First-principles data

1. PdSb3 in #204: r2SCAN meta-GGA shear modulus G 30 GPa, tensile modulus 79 GPa
2. Mg3InN3 in P2/m: r2SCAN meta-GGA shear modulus G 62 GPa, tensile modulus 159 GPa
3. Mn2GeSe4 in I-4: r2SCAN+rVV10 shear modulus G 18.0 GPa, tensile modulus 46.8 GPa, Poisson's coefficient ν 0.30, ρ_calc 4.80 g cm⁻³, bulk modulus (K) 38.5 GPa, universal anisotropy index A^U 1.1; vs observed: Mn2GeSe4 (orthorhombic): density = 5.062 g/cm³ (X-ray density from lattice parameters)
4. HfFe in #221: r2SCAN meta-GGA shear modulus G 85 GPa, tensile modulus 216 GPa
5. TmAgSn in #186: r2SCAN meta-GGA shear modulus G 45.5 GPa, tensile modulus 115 GPa, Poisson's coefficient ν 0.26, ρ_calc 9.51 g cm⁻³, bulk modulus (K) 79.7 GPa, universal anisotropy index A^U 0.20
6. Zn8Ti12N9 in #147: r2SCAN meta-GGA shear modulus G 80 GPa, tensile modulus 204 GPa
7. V2Rh3Pt3 in #187: r2SCAN meta-GGA shear modulus G 107 GPa, tensile modulus 282 GPa, Poisson's coefficient ν 0.32, ρ_calc 14.7 g cm⁻³, bulk modulus (K) 264 GPa, universal anisotropy index A^U 0.10
8. Zr2TiC2 in #12: r2SCAN meta-GGA shear modulus G 120 GPa, tensile modulus 293 GPa, Poisson's coefficient ν 0.22, ρ_calc 5.80 g cm⁻³, bulk modulus (K) 173 GPa, universal anisotropy index A^U 0.08